Q: What does the Wannier-Mott model (on r²SCAN's masses and permittivity) give for MgAl2GeN4 (Pmn21) (remark: by the Wannier-Mott model)?
A: The calculated excitonic binding energy entering the optical bandgap is 0.14 eV.